Calculated properties

Q: What does HSE06@PBE give for Li<sub>4</sub>SO (space group No. 123)?
A: The calculated band gap E<sub>g</sub> is 3.8 eV.

Q: What does G0W0 with spin-orbit coupling give for Te2SeO7 (space group P-1)?
A: The calculated band gap E<sub>g</sub> is 5.1 eV.

As measured, FeAs2 (Pnnm) has a band gap of 0.2 eV (marcasite).
Task: estimate the r²SCAN result for löllingite (iron diarsenide).
Answer: calculated band gap E<sub>g</sub> 0.5 eV

Task: estimate the PBEsol+U result for LiLaVO4 (space group P4/nmm) (no spin).
Answer: calculated band gap E<sub>g</sub> 0.0 eV